{"formula": "BFeO3", "sg": "P21/c", "xc": "r²SCAN+U", "hole mass mh at 25 degrees from [101] [mₑ]": 3.0, "mh* along b [mₑ]": 3.6, "hole mass mh at 18 degrees from [10−1] [mₑ]": 20}
{"formula": "AlCrGd3S7", "sg": "P1", "xc": "r2SCAN", "effective mass of holes at 18° to the a-axis [mₑ]": 1.9, "hole band mass in a direction inclined at 9° to [001] [mₑ]": 4.8, "effective hole mass at 17 degrees from the direction perpendicular to the a–c plane [mₑ]": 6.3}
{"formula": "As3Ga3In2S3", "sg": "Pmm2", "xc": "r²SCAN+rVV10", "hole mass along the a-axis [mₑ]": 0.41, "m*h,∥c [mₑ]": 3.5, "mh* along b [mₑ]": 38}
{"formula": "FeGe2O4", "sg": "P4122", "xc": "r²SCAN+U", "in-plane (ab) hole effective mass [mₑ]": 1.1, "m*h,∥c [mₑ]": 3.8}
{"formula": "C6H12CuN2O8", "sg": "Fdd2", "xc": "r²SCAN+rVV10", "mh* along b [mₑ]": 4.1, "hole mass along the a-axis [mₑ]": 9.0, "m*h,∥c [mₑ]": 19}
{"formula": "TlMn2In2Cl7", "sg": "C2/m", "xc": "r²SCAN+U+rVV10", "hole mass along the a-axis [mₑ]": 1.3, "mh* along b [mₑ]": 1.5}
{"formula": "Cs2Sn(PO4)2", "sg": "P-3", "xc": "r2SCAN", "in-plane (ab) hole effective mass [mₑ]": 9.4, "m*h,∥c [mₑ]": 16}
{"formula": "Ba2C4N4O4", "sg": "P-1", "xc": "r2SCAN", "effective mass of holes at 20° to the a-axis [mₑ]": 13, "effective hole mass at 20 degrees from the direction perpendicular to the a–c plane [mₑ]": 23, "hole band mass in a direction inclined at 12° to [001] [mₑ]": 26}
{"formula": "Cs2LiFe3F12", "sg": "R-3m", "xc": "r²SCAN+U", "in-plane (ab) hole effective mass [mₑ]": 2.9, "m*h,∥c [mₑ]": 2.0}
{"formula": "C9H11N3O2S", "sg": "P-1", "xc": "r²SCAN+rVV10", "hole mass mh at 28 degrees from [111] [mₑ]": 1.5, "hole mass mh at 29 degrees from [10−1] [mₑ]": 8.3, "effective hole mass at 21 degrees from the direction perpendicular to the a–c plane [mₑ]": 34}
{"formula": "InO", "sg": "I4/mmm", "xc": "r2SCAN", "in-plane (ab) hole effective mass [mₑ]": 4.9, "m*h,∥c [mₑ]": 0.12}
{"formula": "KSe4SnV", "sg": "Pm", "xc": "r²SCAN+rVV10", "mh* along b [mₑ]": 0.46, "hole mass along the a-axis [mₑ]": 1.1}
{"formula": "SrLaCuTe3", "sg": "Pnma", "xc": "r²SCAN+rVV10", "m*h,∥c [mₑ]": 0.80, "mh* along b [mₑ]": 0.88, "hole mass along the a-axis [mₑ]": 1.3}
{"formula": "BLiSe3", "sg": "P-1", "xc": "r2SCAN", "hole effective mass at 13 degrees from the direction perpendicular to the bc plane [mₑ]": 0.62, "hole effective mass at 13° from the b axis [mₑ]": 0.97}
{"formula": "NiTc2O8", "sg": "C2/m", "xc": "r²SCAN+U+rVV10", "hole mass along the a-axis [mₑ]": 2.3, "out-of-plane hole effective mass (⊥ ab) [mₑ]": 6.4, "mh* along b [mₑ]": 8.9}
{"formula": "Ag2PdBr2Cl2", "sg": "Cmce", "xc": "r²SCAN+rVV10", "m*h,∥c [mₑ]": 0.81, "hole mass along the a-axis [mₑ]": 0.87, "mh* along b [mₑ]": 1.1}
{"formula": "BaCl8Li2Pt", "sg": "P-1", "xc": "r²SCAN+rVV10", "hole effective mass at 16° from the b axis [mₑ]": 2.3, "hole effective mass at 14 degrees from the direction perpendicular to the bc plane [mₑ]": 2.7, "valence-band hole effective mass at an angle of 17° to the reciprocal axis c* [mₑ]": 9.3}
{"formula": "CrKP2Se7", "sg": "C2", "xc": "r²SCAN+rVV10", "hole effective mass along [101] [mₑ]": 0.73, "hole mass mh at 19 degrees from [10−1] [mₑ]": 9.7, "mh* along b [mₑ]": 24}
{"formula": "Sr3Cu3(PO4)4", "sg": "C2/c", "xc": "r2SCAN", "mh* along b [mₑ]": 1.5}
{"formula": "FeGa2S4", "sg": "I-4", "xc": "r2SCAN", "in-plane (ab) hole effective mass [mₑ]": 2.3}
{"formula": "AlGaMnSe4", "sg": "I-4", "xc": "r²SCAN+rVV10", "in-plane (ab) hole effective mass [mₑ]": 2.4, "m*h,∥c [mₑ]": 1.9}
{"formula": "Np3S8Tl3Zr", "sg": "R-3m", "xc": "r²SCAN+rVV10", "in-plane (ab) hole effective mass [mₑ]": 0.58, "m*h,∥c [mₑ]": 5.5}
{"formula": "Bi2InK2Li", "sg": "Ibam", "xc": "r²SCAN+rVV10", "hole mass along the a-axis [mₑ]": 0.31, "m*h,∥c [mₑ]": 0.41, "mh* along b [mₑ]": 35}
{"formula": "F8HgLiMg2", "sg": "Cmmm", "xc": "r2SCAN", "mh* along b [mₑ]": 0.59, "hole mass along the a-axis [mₑ]": 19, "m*h,∥c [mₑ]": 34}
{"formula": "GeSnTe2", "sg": "Pnma", "xc": "r²SCAN+rVV10", "m*h,∥c [mₑ]": 0.41, "hole mass along the a-axis [mₑ]": 0.64, "mh* along b [mₑ]": 0.93}
{"formula": "C10H12N6O2", "sg": "P21/c", "xc": "r²SCAN+rVV10", "hole mass along the a-axis [mₑ]": 1.5, "mh* along b [mₑ]": 16, "out-of-plane hole effective mass (⊥ ab) [mₑ]": 39}
{"formula": "AgNdSSe2Sr", "sg": "Cmcm", "xc": "r²SCAN+rVV10", "hole mass along the a-axis [mₑ]": 0.66, "m*h,∥c [mₑ]": 0.91, "mh* along b [mₑ]": 0.99}
{"formula": "AsBrCl6Cu", "sg": "P1", "xc": "r²SCAN+rVV10", "hole mass mh at 19 degrees from [101] [mₑ]": 3.5, "hole mass mh at 12 degrees from [1−1−1] [mₑ]": 7.8, "effective hole mass at 12 degrees from the direction perpendicular to the a–c plane [mₑ]": 11}
{"formula": "HgSe2Zn", "sg": "Pmn21", "xc": "r²SCAN+rVV10", "hole mass along the a-axis [mₑ]": 0.15, "mh* along b [mₑ]": 1.5, "m*h,∥c [mₑ]": 1.5}
{"formula": "AgCl5Se", "sg": "C2/c", "xc": "r²SCAN+rVV10", "valence-band hole effective mass at an angle of 2° to the reciprocal axis c* [mₑ]": 0.63, "effective mass of holes at 2° to the a-axis [mₑ]": 1.7}
{"formula": "AlCuP2Se6", "sg": "R3", "xc": "r²SCAN+rVV10", "in-plane (ab) hole effective mass [mₑ]": 0.76, "m*h,∥c [mₑ]": 25}
{"formula": "GaPaSnO6", "sg": "P-31c", "xc": "r2SCAN", "in-plane (ab) hole effective mass [mₑ]": 1.8, "m*h,∥c [mₑ]": 1.6}